DFT-r2SCAN predicts that a SrCaSi<sub>4</sub>(11-20) slab (space group P-3m1) (3.9 Å thick) has a surface ionization potential of 3.87 eV.
DFT-HSE06 gives the (10-11) surface of delafossite CuRhO2 (space group R-3m) (ending in half a plane of Cu over O, from the bulk band edges) a surface ionization potential of 6.19 eV.
DFT-HSE06 gives a Cd<sub>3</sub>BeTe<sub>4</sub>(001) slab (space group I-42m) (top layer a half-occupied layer of Cd, then 2 Te, from the bulk band edges) a surface ionization potential of 5.38 eV.
r2SCAN+rVV10 gives the (001) face of claudetite II (As<sub>2</sub>O<sub>3</sub>) (top layer AsO, then AsO and O, from the bulk band edges) a surface ionization potential of 6.09 eV.